Calculated properties

* Zn5Fe5GaGeS16 (P1, #1): r²SCAN volume of the unit cell 584.6 Å³, number of formula units Z 1, volume per atom 20.88 Å³
* Nd4O4Se3 (Amm2): r²SCAN+rVV10 volume of the unit cell (Z = 2) 436.0 Å³
* SrLaPd2Sb2 (P-3m1, #164): PBEsol unit cell volume 153.3 Å³, number of atoms in the cell 6
* MoAu6Al (P4/mmm, #123): HISS (remark: not the ground state; doubtful) unit cell volume (8 atoms) 139.2 Å³